monoclinic Hg4Mg2S5Se (Cm) by GGA-PBEsol → B_0 57 GPa
orthorhombic Ga2ZnZr2 (Fdd2) by r²SCAN → B_0 121 GPa
L10 IrNb by B3LYP → B_0 260 GPa; vs measured: bulk modulus = 301 GPa (CuAu type)
hexagonal LiNiSn (P63/mmc) by r²SCAN → B_0 86 GPa
HgSbP (P3m1) by r2SCAN+rVV10 → B_0 38 GPa
tetragonal CuTa2 (I4/mcm) by r²SCAN → B_0 213 GPa
BaSiF6 (R-3m) by r2SCAN+rVV10 → B_0 68 GPa
orthorhombic copper germanium selenide (Cu2GeSe3) (Cmc21) by r²SCAN → B_0 67 GPa
monoclinic (benzene)tricarbonylchromium (C9H6CrO3) (P21/m) by r2SCAN+rVV10 → B_0 13 GPa
Mg2HgCdS4 (I-42m) by r2SCAN+rVV10 → B_0 61 GPa
antifluorite rubidium monoxide by r2SCAN+rVV10 → B_0 30 GPa
La2RhCuGe2 (P-6m2) by r²SCAN → B_0 91 GPa
Rh2NbAl (P4/mmm) by r²SCAN → B_0 228 GPa
Sc2Cu2S2TeSe (Cm) by GGA-PBEsol → B_0 64 GPa
cubic MgPo4Zn3 (P-43m) by GGA-PBEsol → B_0 39 GPa
orthorhombic B4W3 (Immm) by r²SCAN → B_0 353 GPa
trigonal Ba3Mg4Na8O32P8Sr (P-3) by r²SCAN → B_0 89 GPa
AuGaGeSe4 (I-4) by GGA-PBEsol → B_0 39 GPa
monoclinic F6FeSnZn (C2) by r2SCAN+U → B_0 59 GPa
monoclinic B2Ni5 (C2/c) by GGA-PBEsol → B_0 256 GPa
tetragonal Co2MnSi (P4/mmm) by r²SCAN → B_0 232 GPa
triclinic AgCuSe2SiTe2Zn (P1) by PET-OMat-S (machine-learned potential) → B_0 49 GPa
orthorhombic Bi2SbZr3 (Cmcm) by r2SCAN+rVV10 → B_0 97 GPa
triclinic CsNO26SbTaW6 (P1) by r2SCAN+U → B_0 114 GPa
Hf2Rh3Pd3 (Pmmm) by r²SCAN → B_0 213 GPa
Ti2FeAl3 (R-3m) by r²SCAN → B_0 126 GPa
Ti2NbZn3 (P4/mmm) by r²SCAN → B_0 129 GPa
monoclinic MgSc2Se2Te2 (C2) by GGA-PBEsol → B_0 20 GPa
trigonal F6KLiZr (P312) by DFT-LDA → B_0 34 GPa
CaLaMnSbO6 (Pc) by r2SCAN+U → B_0 147 GPa
tetragonal barium tetrafluorostannate by r2SCAN+rVV10 → B_0 36 GPa
Ba2IrTaO6 (Fm-3m) by r²SCAN → B_0 188 GPa